First-principles data

Compound & Symmetry & Theory & Result \\
\hline
Na$_3$Ba$_2$SrAsSb$_2$ & Amm2, orthorhombic & DFT-PBEsol & volume of the unit cell (18 atoms) 571.6 Å³ \\
LaAu5Ga2 & Immm & DFT-r2SCAN & volume of the conventional unit cell (Z = 2) 321.3 Å³; volume per atom 20.08 Å³ \\
In$_2$B$_2$As$_3$Bi & Fmm2, orthorhombic & DFT-PBEsol & conventional cell volume (32 atoms) 702.0 Å³ \\
Rb3Ce2YSe6 & C2/m & r²SCAN+rVV10 & unit cell volume 767.8 Å³; number of atoms in the cell 24 \\